Computed values

We ran DFT-HSE06 on the (100) face of K2Zn3(SeO3)4 (C2/c) (top layer K, then Se, from the bulk band edges) and found that its surface IP is 6.15 eV. When the (010) face of SrTaF7 (P2_1/m) is calculated with DFT-r2SCAN, the surface IP is 9.64 eV. We ran DFT-HSE06 on the (010) face of ZnAlON (Pmc2_1) (top layer O, then Al, from the bulk band edges) and found that its surface IP is 6.33 eV. When the (010) surface of In5P2As2Sb (Cm) (8.6 Å film) is calculated with DFT-PBEsol, the surface IP is 4.96 eV. When the (10-1) face of BaIn2As2 (P2/m) (top layer In, then In and In, from the bulk band edges) is calculated with DFT-HSE06, the surface IP is 4.45 eV. When the (101) surface of MgGa2SiN4 (I-42m) (ending in half a plane of Mg over N, from the bulk band edges) is calculated with DFT-HSE06, the surface IP is 6.08 eV. We ran DFT-HSE06 on the (110) face of ordered Mg0.25Cd0.75Te (I-42m) (top layer Cd2Te2, then MgCdTe2, from the bulk band edges) and found that its surface IP is 5.97 eV. When the (001) face of FrCdI3 (C2/m) (18.2 Å thick) is calculated with DFT-HSE06, the surface IP is 6.61 eV. When the (10-11) face of 14H-SiC (top layer Si (out of Si2C2), then SiC (out of Si3C3), C (out of SiC), Si (out of SiC), Si2C2 (out of Si3C3) and Si2C2, from the bulk band edges) is calculated with DFT-r2SCAN, the surface IP is 5.83 eV. Experiment gives SiC (cubic, F-43m) a surface ionisation energy of 7 eV (photoemission threshold). We ran DFT-HSE06 on the (010) face of Mn(SO4)2 (C2/m) (top layer 2 O, then MnS2O4, from the bulk band edges) and found that its surface IP is 9.69 eV. We ran HISS on a 2D slab of NbOBr2 (C2) (1-layer-thick film) and found that its surface IP is 6.75 eV. We ran DFT-r2SCAN on the (011) surface of Ag2PdO2 (Immm) (ending in Ag over O, from the bulk band edges) and found that its surface IP is 5.47 eV. We ran DFT-r2SCAN on the (010) face of Tl2Cu(SeO4)2·6H2O (P2_1/c) (top layer O, then H, from the bulk band edges) and found that its surface IP is 6.10 eV. When the (10-14) surface of CaMgTe2 (R-3m) is calculated with DFT-r2SCAN, the surface IP is 4.97 eV. When the (001) face of CaPtO3 (Cmcm) (top layer CaO, then O, from the bulk band edges) is calculated with DFT-r2SCAN, the surface IP is 4.01 eV. When the (100) face of C3H8Cl5N2NaO2Os (P-1) (top layer H, then H, C (out of CHN), N (out of HNClO), Cl, C, HClO (out of HNClO), H, HN (out of CHN), C, NaOs and H, from the bulk band edges) is calculated with DFT-HSE06, the surface IP is 6.10 eV.